We ran HSE06 on CuAsSe [Pbcn] and found that its calculated min. direct gap is 0.63 eV.
When I41/a CaZnF4(001) on Cmcm Ta3N5(110) is calculated with r²SCAN+rVV10, the work of interfacial separation is 1.12 J m⁻², the closest atomic contact across the interface is 1.91 angstrom and the interface dipole is -0.525 eV.
We ran PBEsol on SiO2 [I-42d, tetragonal] (+3% uniaxial strain along [110]) and found that its static dielectric constant ε0 is 3.9. When unstrained SiO2 (amorphous, vitreous silica) is measured, the static permittivity is 4.
When Rb2Y2NpS6 [C2/m, monoclinic] is calculated with r²SCAN+rVV10 shifted to the HSE06 gap, the refractive index n for 589 nm light polarised normal to (001) is 2.03, the refractive index along the a axis at 589 nm is 2.20 and the nb(589 nm) is 2.21.
When CsErP2O7 [P2_1/c, monoclinic] (at 300 K) is calculated with r2SCAN, the median group velocity of heat-carrying phonons is 1.8 km s⁻¹ and the median relaxation time of heat-carrying phonons is 5.0 ps.
We ran r2SCAN on KErO2 [R-3m, rhombohedral] (at 600 K) and found that its a-axis κph within one 100 nm crystallite is 4.7 W m⁻¹ K⁻¹, its b-axis lattice thermal conductivity of a single 100 nm grain is 4.7 W m⁻¹ K⁻¹ and its lattice thermal conductivity κL of an individual 100 nm crystallite along the c axis is 1.5 W m⁻¹ K⁻¹.
When Rb3Ho2ErO6 [C2/m] is calculated with r2SCAN (remark: 4f levels left out), the hull distance is 2 meV per atom and the crystallographic density Dx is 7.02 g/cm^3.
We ran r²SCAN with hybrid band edges on amorphous Mg0.7Al0.3O1.15 on 4H-SiC (remark: a learned potential made the glass) and found that its VBO (hole barrier) is 2.785 eV.